Computed values

* F₆FeLa (space group Fm3̄m): DFT-r2SCAN cell volume V 621.7 Å³, number of atoms in the cell 32
* hexagonal pentavanadium trisilicide: PET-OMat-S (machine-learned potential) conventional cell volume 212.1 Å³, number of atoms in the cell 16
* Al₂CoNi₂ (space group R3̄m): EAM (force field) unit cell volume (hexagonal axes, Z = 3) 181.4 Å³
* Pd2AuTl (space group Pm-3m): DFT-PBEsol cell volume 269.4 Å³, number of formula units Z 4, volume per atom 16.84 Å³
* ZnSnP₂ (zinc tin phosphide) (space group P4̄2c): DFT-r2SCAN unit cell volume 361.4 Å³, number of formula units Z 4, volume per atom 22.59 Å³
* SiTi₂Zn (space group Pmmm): DFT-PBEsol cell volume V 57.56 Å³, number of formula units Z 1, volume per atom 14.39 Å³
* As₄GaIn₃ (space group R3m): DFT-PBE unit cell volume (hexagonal axes) 675.5 Å³, number of formula units Z 3, volume per atom 28.15 Å³
* As₃Hf₂Mg₂Pt₄Sb (space group C2): DFT-PBEsol unit cell volume 466.7 Å³, number of atoms in the cell 24
* Cu₂O₄Zn (space group I4₁/a): DFT-PBEsol conventional cell volume 270.8 Å³, number of atoms in the cell 28
* MgO₈V₃ (space group C2/m): r²SCAN+U unit cell volume (Z = 2) 285.1 Å³
* MnNbS₈Ta₂ (space group Pmm2): r²SCAN+rVV10 volume of the conventional unit cell (Z = 1) 229.4 Å³
* C₃GeV₆ (space group P2₁/m): DFT-r2SCAN cell volume 220.4 Å³, number of formula units Z 2